Calculated properties

According to HSE06, Zr2RuOsFe2Sn2 in P-42m has a theoretical band gap of 1.17 eV.

At the r²SCAN level, BaO6PdSe2 in C2/c, monoclinic (at 300 K) shows an upper cut-off frequency enclosing 50% of the integrated spectral thermal conductivity κ(ω) for 100 nm grains of 46 cm⁻¹ and an upper cut-off frequency enclosing 90% of the integrated spectral thermal conductivity κ(ω) for 100 nm grains of 283 cm⁻¹.

According to r²SCAN, LaPd4Y in Cmcm, orthorhombic has a net magnetic moment μ of 0.00 μB/atom.

At the r²SCAN level, monoclinic potassium ytterbium tungstate shows a ρ_calc of 7.59 g/cc.

According to r²SCAN, CoCu11Ni4 in R3m, rhombohedral (remark: the magnetic order is undecided) has a maximum magnetic moment on an individual atom of 2.00 μB, a magnetisation μ_0M of 0.22 T, an absolute DOS spin polarization at E_F of 38 % and an energy change from FM to the most stable non-FM ordering of 1 meV per magnetic atom.

At the r²SCAN with HSE06 band edges level, Mg on Y's site in K-phase YSiO2N in C2/c (site 4e at 0 0.01 0.25, in the growth that favours it most) (remark: further charges may be stable; By its imaginary polar vibration the perfect crystal would distort at 0 K, and these numbers are for the undistorted form) shows a formation energy at the VBM for charge state 0 of 2.83 eV and a formation energy at the VBM for charge state -1 of 4.35 eV.

According to r²SCAN with HSE06 band edges, the F_{O} defect in calcium diselenite in Pbca, orthorhombic (site 8c at 0.1 0.52 0.18) (remark: further charges may be stable) has a (+/0) charge transition level above the VBM of 2.23 eV, a (+/0) charge transition level below the CBM of 2.67 eV, a (0/−) charge transition level above the VBM of 2.85 eV and a (0/−) charge transition level below the CBM of 2.05 eV.

According to HSE06, chalcopyrite magnesium germanium phosphide (+3% biaxial strain in the (001) plane, other dimensions held) has a mean nearest-neighbour distance of 2.425 Å, a shortest bond length from Ge to its first coordination sphere of 2.365 Å and a distance from Ge to its farthest first-shell neighbor of 2.365 Å.